Simulation summary

Mo6As5P (P-62m) | PET-OMat-S (machine-learned potential) | volume of the conventional unit cell (12 atoms) 191.8 Å³ | volume per atom 15.99 Å³
orthorhombic europous iodide (Pnma, no. 62) | r2SCAN | volume of the conventional unit cell 508.0 Å³ | number of atoms in the cell 12
Ti6RhNi (Pm-3) | r2SCAN | volume of the conventional unit cell 121.9 Å³ | number of formula units Z 1 | volume per atom 15.23 Å³
triclinic TaNbAgCl₁₂ (P1, no. 1) | r²SCAN+D3(BJ)-ATM | volume of the conventional unit cell (15 atoms) 382.3 Å³